1. Li2SiN2 (space group I4/mmm): optB86b-vdW volume of the unit cell (10 atoms) 138.0 Å³
2. hexagonal MoNi7 (space group No. 187): HSE cell volume (Z = 1) 87.70 Å³
3. tetragonal Co2CrRu (space group No. 119): GGA-PBEsol cell volume (Z = 2) 89.02 Å³
4. orthorhombic Ag2GaInSr12 (space group No. 65): r²SCAN unit cell volume 1370 Å³, number of formula units Z 2, volume per atom 42.81 Å³
5. orthorhombic HfO4Ti (space group No. 65): GGA-PBE unit cell volume 140.1 Å³, number of atoms in the cell 12, volume per atom 11.68 Å³
6. tetragonal AuLaO6Ti2 (space group No. 123): r2SCAN+D3(BJ) volume of the conventional unit cell (Z = 1) 116.6 Å³
7. orthorhombic PRe2 (space group No. 62): PBE0 cell volume V (Z = 4) 161.4 Å³
8. NaSeO2F (space group P21/m): vdW-DF-cx cell volume V (10 atoms) 156.9 Å³, volume per atom 15.69 Å³
9. tetragonal Lu4ScTl5 (space group No. 123): GGA-PBEsol unit-cell volume 242.0 Å³, number of formula units Z 1
10. orthorhombic GeO3Sn (space group No. 63): r²SCAN unit cell volume 259.0 Å³, number of atoms in the cell 20, volume per atom 12.95 Å³
11. TaTi3C2N2 (space group P4/mmm): GGA-PBEsol unit cell volume (8 atoms) 79.22 Å³, volume per atom 9.903 Å³
12. triclinic CoFMn8Ni6O23 (space group No. 1): HSE cell volume V 361.5 Å³, number of formula units Z 1, volume per atom 9.270 Å³